First-principles data

Compound; Space group; System; Method; Remark; Result; experiment
Ca2ZnCdP2; Cm; 1/1 superlattice; hybrid DFT (HSE06); -; "average distance from Zn to its 4 nearest neighbors 2.609 Å; average distance from Cd to its 4 nearest neighbors 2.687 Å"; -
Na2HfTe3O12; R-3m; -; hybrid DFT (HSE06); -; calculated VBM–CBM gap 3.47 eV; -
Gd2Cu(SO4)2(TeO3)2 (001); P-1; top layer Gd, then O; DFT (r2SCAN); -; shift of the outer Gd atoms toward the vacuum, relative to the slab midplane -0.47 Å; -
Hf4In; Immm; -; DFT (LDA); -; calculated VBM–CBM gap 0.00 eV; -
Pd6Ag2P; Fm-3m; -; DFT (r2SCAN); -; "interband imaginary permittivity ε″ at 0.5 eV 74; interband imaginary permittivity ε″ at 0.75 eV 61; interband imaginary permittivity ε″ at 1 eV 27; interband imaginary permittivity ε″ at 1.25 eV 25; interband imaginary permittivity ε″ at 1.5 eV 20; interband imaginary permittivity ε″ at 2 eV 12"; -
Ba4PtGa4; P4_2/nmc; -; DFT (r2SCAN); -; "interband imaginary permittivity ε″ at 3 eV 11; interband imaginary permittivity ε″ at 5 eV 3.8"; -
BeGaAlSe4; I-4; +0.8% biaxial strain in the (001) plane; TASK; -; calculated direct gap Eg,dir 3.082 eV; -
HfSc3Ir2; Fmm2; -; HSEsol; -; lowest ω_opt(Γ) (< 0 if imaginary) 106.4 cm-1; -
Rb2InBiI6; R3; at 3 GPa; DFT-PBEsol; -; lowest ω_opt(Γ) (< 0 if imaginary) 16.96 cm-1; -
NaSr2AcS4; P2/m; -; r2SCAN+rVV10; -; "mean atoms-in-molecules (AIM) charge on Na 0.87 e; mean atoms-in-molecules (AIM) charge on Sr 1.52 e; mean atoms-in-molecules (AIM) charge on Ac 2.05 e; mean atoms-in-molecules (AIM) charge on S -1.49 e"; -
LaAuIn2; Cmcm; -; DFT (r2SCAN); -; "unscreened Drude ħω_p 3.24 eV; lowest of the three principal unscreened plasma energies 3.05 eV; ħω of the lowest plasmon 12.01 eV; localised surface plasmon Q factor (−ε1/ε2) for 633 nm light 0.05; solar absorptance at zero transmittance 41 %; VLT (10 nm film) 18 %"; -
YBi2NiO6; R3; -; r2SCAN+U and HSE06; -; "11 component of the elastic stiffness tensor in Voigt notation 195 GPa; 12 component of the elastic stiffness tensor in Voigt notation 130 GPa; 13 component of the elastic stiffness tensor in Voigt notation 86.9 GPa; 33 component of the elastic stiffness tensor in Voigt notation 140 GPa; 44 component of the elastic stiffness tensor in Voigt notation 49.8 GPa; 14 component of the elastic stiffness tensor in Voigt notation -3.5 GPa"; -
1T-palladium diselenide; P-3m1; +2% [0001] uniaxial strain, lateral dimensions fixed; DFT (r2SCAN); -; lowest ω_opt(Γ) (< 0 if imaginary) 139.5 cm-1; -
In3Al4As6Sb; Imm2; -; DFT (r2SCAN); -; E_form -0.46 eV atom⁻¹; -
BaLaNi2Sb2; P-3m1; -; r2SCAN+rVV10; -; "modulus of the lanthanum nuclear quadrupole coupling e²Qq/h 14.7 MHz; position of the highest-frequency peak in the lanthanum NQR spectrum 3.14 MHz; electric field gradient Vzz at Ni 1.86 ×10²¹ V/m²; asymmetry parameter of the electric field gradient at Ni 0.00; modulus of the nickel nuclear quadrupole coupling e²Qq/h 7.30 MHz; position of the highest-frequency peak in the nickel NQR spectrum 3.65 MHz"; -
Pb2InBr5; P21/c; -; r2SCAN + spin-orbit coupling; -; "valence-band spin splitting Δv 0.00 meV; valence-band spin-splitting coefficient α 0.00 eV Å; conduction band spin-splitting energy 0.00 meV; k-linear conduction-band spin-splitting coefficient 0.00 eV Å"; -
double perovskite Ba2TmSbO6; -; -; hybrid DFT (HSE06); 4f levels left out; calculated VBM–CBM gap 5.53 eV; -
sinoite (disilicon dinitride oxide); -; substitutional boron impurity at the oxygen site (B_O), at the defect's most favorable μ limit; r2SCAN with HSE06 band edges; further charges may be stable; defect formation energy at the valence band maximum (q = -3) 20.84 eV; -
BaTiO3(100) [Amm2] on Si(110) [Fd-3m], coincidence cell 4; -; -; r2SCAN+rVV10; -; "ideal work of separation (W_sep) 1.58 J m⁻²; shortest interatomic distance across the interface 1.71 Å; dipole potential step across the interface -0.543 eV"; -
Zn7Fe22O40; Cm; -; r2SCAN+U; -; "ρ_calc 5.15 g/cc; ΔE vs. competing phases 43 meV per atom"; -
SrGa2Si2O8; C2/c; gallium-on-silicon antisite defect (Ga_Si), 8f position, fractional coordinates 0.14, 0.42, 0.9, synthesis conditions most favouring the defect; r2SCAN with HSE06 band edges; From another starting structure this defect rearranged the whole cell, so a lower form exists, its energies are upper limits, and its levels may be wrong; "defect formation energy at the valence band maximum (q = +2) 0.55 eV; defect formation energy at the valence band maximum (q = 0) 2.11 eV; defect formation energy at the valence band maximum (q = -1) 4.08 eV"; -
barium titanate; P-1; -; hybrid DFT (HSE06); -; "calculated minimum direct band gap 5.87 eV; calculated Eg^SOC 5.84 eV; ρ_calc 4.35 g/cc; ΔE vs. competing phases 27 meV per atom"; BaTiO3 (P4mm): smallest direct gap = 3.05 eV (298 K, optical absorption), band gap = 3.3 eV (n-type), density = 6.04 g/cm³
Sr3ZnAl4; Pmmn; -; DFT (r2SCAN); -; "Zn 3d PDOS per atom integrated over occupied states 10; DOS-weighted average of E − EF over occupied Zn 3d states -7.55 eV; Al 3p PDOS per atom integrated over occupied states 2.8; DOS-weighted average of E − EF over occupied Al 3p states -2.11 eV"; -
C2H9N9O; P-1; -; r2SCAN+rVV10; -; "N 2p PDOS per atom integrated over occupied states 3.6; VBM-referenced center of mass of the occupied N 2p partial DOS -4.76 eV"; -
Nb2VW2Mo4; C2/m; -; DFT (r2SCAN); -; 46 component of the elastic stiffness tensor in Voigt notation 0.9 GPa; -
BaAgPuO5; C2/c; -; r2SCAN shifted to the HSE06 gap; -; "calculated absorption threshold measured from the band-gap energy 0.05 eV; photon energy at which the direct absorption coefficient reaches 10 μm⁻¹ 2.39 eV; absorption coefficient at 589 nm from direct transitions 0.00 per μm; photovoltaic efficiency limit of a 0.5 μm film from direct optical transitions 16.5 %"; -
Sr2PtTiO6; I4/m; electrons; r2SCAN + spin-orbit coupling; The undoped crystal's own electrons and holes change the coefficient by 10 μV/K or more up to 10¹⁸ per cm³ at 900 K, and the second set's often at heavier doping and lower temperature too. Those values hang on the gap, and on giving electrons and holes the same relaxation time. r2SCAN usually makes a gap too narrow. HSE06 gives these bands a gap of 2.48 eV; "Seebeck coefficient at 900 K and a carrier concentration of 1e+18 cm⁻³ -688 uV/K; Seebeck coefficient at 900 K and a carrier concentration of 1e+19 cm⁻³ -503 uV/K; Seebeck coefficient at 900 K and a carrier concentration of 1e+20 cm⁻³ -308 uV/K; Seebeck coefficient at 900 K and a carrier concentration of 1e+21 cm⁻³ -132 uV/K"; -
RaCu2BiSb; P4/nmm; -; r2SCAN+rVV10; -; bulk modulus K 61 GPa; -
L12 TiAl3; Pm-3m; dilute Nb solute; DFT (r2SCAN); "it replaces Ti; with a chemical potential of -1.63 eV for the replaced atom"; ΔH_sol (elemental solute reference) -1.24 eV; -
LaGaBr; P-3m1; -; r2SCAN+rVV10; -; "nearest-neighbour spacing d(Ga–Ga) 2.56 Å; shortest La–Br distance 3.08 Å; shortest La–Ga distance 3.08 Å"; -
C3H4CuN3S; P2_1/c; -; r2SCAN+rVV10; -; "rms displacement of S along the a axis at 298 K 0.127 Å; RMS atomic displacement (S, b axis, 298 K) 0.118 Å; √⟨u_c²⟩ of S at 298 K 0.102 Å"; -
PuP4O12; C2/m; -; r2SCAN+U; -; "energy above the hull (EAH) 0.0 meV per atom; ρ_calc 4.16 g/cc"; -